According to PBEsol, TaWRu (Amm2) has a volume of the conventional unit cell of 187.3 Å³ and a number of atoms in the cell of 12.
According to PBEsol, V7Tc7Ni3Al4B14 (Amm2) has a volume of the conventional unit cell (Z = 2) of 688.8 Å³.
According to r2SCAN, zinc telluride (Pnma) has a volume of the conventional unit cell of 247.4 Å³, a number of atoms in the cell of 8 and a volume per atom of 30.93 Å³.
At the PBE level, Sb3AsTa4O16 (P2) shows a volume of the conventional unit cell of 336.6 Å³, a number of formula units Z of 1 and a volume per atom of 14.02 Å³.
According to optB86b-vdW, BaSnTeIF (P4/nmm) has a volume of the conventional unit cell (Z = 2) of 315.5 Å³.
At the r2SCAN+SOC level, Sr2PtAuN (P4/mmm) shows a volume of the conventional unit cell (Z = 1) of 111.1 Å³.
At the GFN1-xTB (tight binding) level, W7Mo (C2/m) shows a volume of the conventional unit cell (16 atoms) of 275.3 Å³.
At the LDA level, thiospinel nickel cobalt sulfide shows a volume of the conventional unit cell of 761.2 Å³ and a number of atoms in the cell of 56.
At the rev-vdW-DF2 level, TaWS4 (P-6m2) shows a volume of the conventional unit cell (6 atoms) of 111.9 Å³ and a volume per atom of 18.65 Å³.
According to PBEsol, Mn4Fe2PbAs (P-4m2) (remark: doubtful) has a volume of the conventional unit cell of 99.17 Å³ and a number of formula units Z of 1.
At the r2SCAN+rVV10 level, Na3PaSn2Se6 (C2/m) shows a volume of the conventional unit cell (Z = 2) of 629.3 Å³ and a volume per atom of 26.22 Å³.
At the r2SCAN level, GaAl4BSb6 (P3m1) shows a volume of the conventional unit cell of 331.4 Å³ and a number of formula units Z of 1.